Computed values

Pb₂In₂S₃Po₂ [P-3m1] by BEEF-vdW → unit cell volume (Z = 1) 273.8 Å³, volume per atom 30.42 Å³
Mn₅Os [Amm2] by DFT (r2SCAN) → unit cell volume 133.4 Å³, number of formula units Z 2, volume per atom 11.12 Å³
ScRuSn₂ [Pnma] by DFT (r2SCAN) → unit cell volume 333.3 Å³, number of formula units Z 4, volume per atom 20.83 Å³
HfZrSeO5 [Pm] by rev-vdW-DF2 → unit cell volume 107.4 Å³, number of formula units Z 1, volume per atom 13.43 Å³
In₂Al₃As₅ [I-4m2] by DFT (r2SCAN) → unit cell volume 499.0 Å³, number of formula units Z 2
Ag2CdHfSe2Te2 [Fmm2] by DFT-PBEsol → unit cell volume 943.1 Å³, number of atoms in the cell 32, volume per atom 29.47 Å³
HfIr [Pnma] by DFT-PBE → unit cell volume (Z = 4) 146.0 Å³
TlFe(SO4)2 [C2/m] by DFT (r2SCAN) → unit cell volume (Z = 2) 348.5 Å³
NaInO [C2/m] by DFT (r2SCAN) → unit cell volume 207.0 Å³, number of atoms in the cell 12
Au₂Ag₃ [C2/m] by MACE-MPA-0 (machine-learned potential) → unit cell volume 179.8 Å³, number of formula units Z 2, volume per atom 17.98 Å³
TlBiO₄ [I4₁md] by DFT (r2SCAN) → unit cell volume 341.3 Å³, number of atoms in the cell 24
Ag₂SnCSiO₇ [P2₁/m] by DFT-PBEsol → unit cell volume (24 atoms) 318.1 Å³
AlGa₄N₅ [I4/m] by DFT (r2SCAN) → unit cell volume 183.1 Å³, number of atoms in the cell 20
HfTi3N4 [C2/m] by PET-OMAD-S (machine-learned potential) → unit cell volume 157.8 Å³, number of atoms in the cell 16, volume per atom 9.866 Å³
TaW₃S₆Se₂ [P-6m2] by rVV10 → unit cell volume 235.1 Å³, number of atoms in the cell 12
Pd₃InAs₃ [P1] by r2SCAN+rVV10 → unit cell volume (28 atoms) 508.2 Å³